{"compound": "MgMoN2", "space_group": "P63/mmc", "method": "r²SCAN", "shear modulus G [GPa]": 202, "elastic modulus (E) [GPa]": 483}
{"compound": "SrTi3Bi4", "space_group": "Fmmm", "method": "r2SCAN+rVV10", "shear modulus G [GPa]": 40.0, "elastic modulus (E) [GPa]": 98.2, "Poisson ratio": 0.23, "ρ_calc [g cm⁻³]": 8.88, "B [GPa]": 59.7, "universal elastic anisotropy index": 0.21}
{"compound": "RhPdCuZn", "space_group": "F-43m", "method": "r²SCAN", "shear modulus G [GPa]": 54.2, "elastic modulus (E) [GPa]": 148, "Poisson ratio": 0.37, "ρ_calc [g cm⁻³]": 10.6, "B [GPa]": 185, "universal elastic anisotropy index": 4.9}
{"compound": "C16H32O4", "space_group": "P-1", "method": "r2SCAN+rVV10", "shear modulus G [GPa]": 5.6, "elastic modulus (E) [GPa]": 14.5, "Poisson ratio": 0.29, "ρ_calc [g cm⁻³]": 1.19, "B [GPa]": 11.0, "universal elastic anisotropy index": 0.81}
{"compound": "ScMg2Pt3", "space_group": "P4/mmm", "method": "r²SCAN", "shear modulus G [GPa]": 44.9, "elastic modulus (E) [GPa]": 122, "Poisson ratio": 0.35, "ρ_calc [g cm⁻³]": 11.5, "B [GPa]": 139, "universal elastic anisotropy index": 4.7}
{"compound": "MoCo2Pt", "space_group": "I-4m2", "method": "r²SCAN", "shear modulus G [GPa]": 110, "elastic modulus (E) [GPa]": 284}
{"compound": "BaZrNb2O8", "space_group": "P-3m1", "method": "r²SCAN", "shear modulus G [GPa]": 23.3, "elastic modulus (E) [GPa]": 62.4, "Poisson ratio": 0.34, "ρ_calc [g cm⁻³]": 4.12, "B [GPa]": 63.7, "universal elastic anisotropy index": 0.66}
{"compound": "Y2Zr2O7", "space_group": "P-1", "method": "r²SCAN", "shear modulus G [GPa]": 77, "elastic modulus (E) [GPa]": 197}
{"compound": "Fe2TcO5", "space_group": "C2/c", "method": "r2SCAN+U", "shear modulus G [GPa]": 100, "elastic modulus (E) [GPa]": 261}
{"compound": "Cr2AlC MAX phase", "space_group": "P63/mmc", "method": "LDA", "shear modulus G [GPa]": 153, "elastic modulus (E) [GPa]": 371, "experiment": "shear modulus = 121 GPa (ceramic), Young's modulus = 285 GPa (ceramic)"}
{"compound": "SiAsS", "space_group": "P-1", "method": "r2SCAN+rVV10", "shear modulus G [GPa]": 13.5, "elastic modulus (E) [GPa]": 34.1, "Poisson ratio": 0.26, "ρ_calc [g cm⁻³]": 3.22, "B [GPa]": 18.6, "universal elastic anisotropy index": 12}
{"compound": "Ba2SrAl2Sn2", "space_group": "Immm", "method": "r²SCAN", "shear modulus G [GPa]": 21.7, "elastic modulus (E) [GPa]": 53.5, "Poisson ratio": 0.23, "ρ_calc [g cm⁻³]": 4.46, "B [GPa]": 33.0, "universal elastic anisotropy index": 0.42}